Simulation summary

Task: estimate the r2SCAN+rVV10 result for CsK2LaCl6 (R3).
Answer: EFG Vzz (Cs) 5.07 ×10²¹ V/m², EFG asymmetry parameter η at the Cs site 0.00, abs(CQ) for Cs 0.420 MHz, highest Cs NQR frequency 0.090 MHz, EFG Vzz (La) 0.21 ×10²¹ V/m² and EFG asymmetry parameter η at the La site 0.00

Q: What does r2SCAN give for Sc2Pt2In (Immm)?
A: The EFG Vzz (Sc) is -1.05 ×10²¹ V/m², the EFG asymmetry parameter η at the Sc site is 0.52, the abs(CQ) for Sc is 5.59 MHz, the highest Sc NQR frequency is 1.16 MHz, the EFG Vzz (In) is 22.7 ×10²¹ V/m² and the EFG asymmetry parameter η at the In site is 0.45.

Q: What does r2SCAN give for Sr2BiOsO6 (C2/m)?
A: The EFG Vzz (Sr) is -5.16 ×10²¹ V/m², the EFG asymmetry parameter η at the Sr site is 0.71, the abs(CQ) for Sr is 38.1 MHz and the highest Sr NQR frequency is 6.08 MHz.

Task: estimate the r2SCAN result for Ra2InO3Cl (P4/nmm).
Answer: EFG Vzz (In) 2.84 ×10²¹ V/m², EFG asymmetry parameter η at the In site 0.00, abs(CQ) for In 53.0 MHz, highest In NQR frequency 8.84 MHz, EFG Vzz (Cl) 1.58 ×10²¹ V/m² and EFG asymmetry parameter η at the Cl site 0.00

Task: estimate the r2SCAN result for Ni5Pd2Pt2 (C2/m).
Answer: EFG Vzz (Pd) 0.63 ×10²¹ V/m², abs(CQ) for Pd 10.0 MHz and highest Pd NQR frequency 2.78 MHz

Q: What does r2SCAN+rVV10 give for Rb3SI (Pnma)?
A: The EFG Vzz (S) is 1.17 ×10²¹ V/m², the EFG asymmetry parameter η at the S site is 0.18, the abs(CQ) for S is 1.97 MHz, the highest S NQR frequency is 0.989 MHz, the EFG Vzz (I) is 3.36 ×10²¹ V/m² and the EFG asymmetry parameter η at the I site is 0.92.

Q: What does r2SCAN give for Mg5AlSn4 (P4/mmm)?
A: The EFG Vzz (Al) is -0.84 ×10²¹ V/m², the EFG asymmetry parameter η at the Al site is 0.00, the abs(CQ) for Al is 2.97 MHz and the highest Al NQR frequency is 0.892 MHz.

Q: What does r2SCAN+rVV10 give for TlAcMnSe3 (P2_1/m)?
A: The EFG Vzz (Ac) is 16.7 ×10²¹ V/m² and the EFG asymmetry parameter η at the Ac site is 0.14.